Computed values

| Formula | Symmetry | Theory | Result |
|---|---|---|---|
| Al₂PuAmO₆ | I-42m | r²SCAN+U | energy above hull 8 meV/atom; states at Fermi level 0.18 per eV per atom; unenhanced Sommerfeld coefficient 4.3 mJ/(mol K²); density 10.01 g/cm³; states at Fermi level with spin-orbit coupling 0.21 per eV per atom |
| FeIr2Cu | R-3m | DFT (r2SCAN) | energy above hull 76 meV/atom; cohesive energy 5.73 eV/atom; states at Fermi level 0.83 per eV per atom; unenhanced Sommerfeld coefficient 7.84 mJ/(mol K²); density 15.79 g/cm³; formation energy with spin-orbit coupling -0.043 eV/atom |
| W₂Ir₃Co₃ | Pm | PBEsol+DMFT | electronic heat capacity coefficient γ 26.800 mJ/(mol K²) |
| Ni₇ZnAs₂ | I4/mmm | DFT (r2SCAN) | energy above hull 29 meV/atom; cohesive energy 4.15 eV/atom; states at Fermi level 0.49 per eV per atom; unenhanced Sommerfeld coefficient 11.5 mJ/(mol K²); density 8.46 g/cm³ |